{"formula": "CuFeSe2", "sg": "I-42d", "xc": "r2SCAN+rVV10", "unit cell volume (16 atoms) [Å³]": 332.8, "volume per atom [Å³]": 20.80}
{"formula": "BeHgGeTe4", "sg": "I-4", "xc": "HISS", "unit cell volume [Å³]": 419.4, "number of atoms in the cell": 14, "volume per atom [Å³]": 29.96}